Computed values

r²SCAN+rVV10 predicts that SrCaIrSi (R3m) has an Ir 5d electron count per atom (filled states) of 8.4, an occupied Ir 5d band centre relative to EF of -2.89 eV, a Si 3p electron count per atom (filled states) of 3.2 and an occupied Si 3p band centre relative to EF of -3.37 eV.
HSE06 gives ScGaO3 (R-3) a calculated E_gap of 6.20 eV.
r²SCAN+rVV10 predicts that amorphous Si63Al32Ca5 oxide (remark: a learned potential made the glass) has a density (d) of 2.381 g/cm^3, an elastic modulus (E) of 73.823 GPa, an average cation coordination of 4.124, a mean bond length ⟨d⟩ of 1.729 Å and a formation energy of -3.034 eV/atom.
r2SCAN gives BaCl2·2H2O (P2_1/c) an E_f of -1.69 eV/atom. Experiment gives BaCl2·2H2O (P21/c) a formation enthalpy of -1.6778 eV/atom (298 K).
r²SCAN+rVV10 predicts that Ag2HgSiTe3Se (Cm) has a highest phonon frequency ω_max of 426 cm⁻¹, a highest zone-center longitudinal optical phonon frequency of 421 cm⁻¹, a mean phonon frequency of 125 cm⁻¹, a Debye temperature from the mean phonon frequency of 240 K, a width of the largest phonon bandgap of 141 cm⁻¹ and a ZPVE of 23.3 meV per atom.
r2SCAN predicts that Mg2SiSe4 (Pnma) has an equilibrium volume at room temperature of 23.77 Å^3/atom, a density at room temperature of 3.92 g/cm^3 and a static-lattice bulk modulus of 48 GPa.
r²SCAN+rVV10 predicts that PbBa4Se5 (I4) has an electron DOS effective mass of 1.1 m₀, a conduction band effective density of states Nc at room temperature of 3e+19 cm^-3, an energy offset of the second conduction band from the first of 0.34 eV, a valence-band hole effective mass of 1.8 m₀, a valence-band density-of-states effective mass of 8.4 m₀ and an effective density of states in the valence band at room temperature of 6.1e+20 cm^-3.
PET-OMat-S (machine-learned potential) predicts that B20 CrGe (P213) has a V/N of 14.0 Å^3/atom.